With r²SCAN+rVV10, we obtain for tetragonal SnGeTe2 [#99] a cell volume (4 atoms) of 122.1 Å³. With r²SCAN+rVV10, we obtain for monoclinic Hf(CN2)2 (hafnium carbodiimide) [#13] a cell volume (14 atoms) of 183.8 Å³ and a volume per atom of 13.13 Å³.